Simulation summary

PET-MAD-S 1.6 (machine-learned potential) predicts that ordered Si0.5Ge0.5 [Pmma] has a cell volume (4 atoms) of 85.58 Å³. MACE-MPA-0 (machine-learned potential) predicts that Bi2CsLiNa4 [P3m1] has a cell volume V of 293.7 Å³ and a number of formula units Z of 1. r2SCAN meta-GGA predicts that Ga2Hf3Ni4Sb2Zr [C2] has a conventional cell volume of 424.4 Å³, a number of formula units Z of 2 and a volume per atom of 17.69 Å³. r²SCAN+rVV10 gives cubic antiperovskite HNa3Se a volume of the conventional unit cell of 89.70 Å³ and a number of formula units Z of 1. DFT (PBE) gives CGd2Se [R-3m] a unit cell volume (hexagonal axes, Z = 6) of 502.6 Å³. PET-MAD-S 1.6 (machine-learned potential) gives Ag3K2RbSb2 [R-3m] a volume of the unit cell (hexagonal axes) of 765.2 Å³ and a number of atoms in the cell of 24. DFT (PBE) predicts that ordered Sn0.125Ge0.875 [I-42m] has a unit cell volume (16 atoms) of 405.8 Å³. r²SCAN+SOC gives Al3Ru2Zn [P4/mmm] a volume of the unit cell of 81.90 Å³, a number of formula units Z of 1 and a volume per atom of 13.65 Å³. r2SCAN meta-GGA gives Cu4Fr3Rb [Pmmm] a unit cell volume (8 atoms) of 320.3 Å³. DFT (PBEsol) gives rutile O2Ti a cell volume V (6 atoms) of 62.11 Å³. DFT (PBEsol) gives Ga2La5Sn [I4/mcm] a conventional cell volume of 938.0 Å³ and a number of formula units Z of 4. r²SCAN+rVV10 predicts that AlLaNbO6Pb [I-4m2] has a unit-cell volume (Z = 2) of 239.8 Å³. HSE06 hybrid DFT gives CuPtZr6 [Pm-3] a conventional cell volume of 161.2 Å³ and a number of atoms in the cell of 8. DFT (PBEsol) gives Ir2Rh [Immm] a unit cell volume (6 atoms) of 83.21 Å³. r2SCAN meta-GGA predicts that TmBO3 [Ama2] has a unit cell volume (20 atoms) of 226.4 Å³ and a volume per atom of 11.32 Å³. r2SCAN meta-GGA predicts that CrH3K [Pm-3m] has a cell volume V (Z = 1) of 58.70 Å³.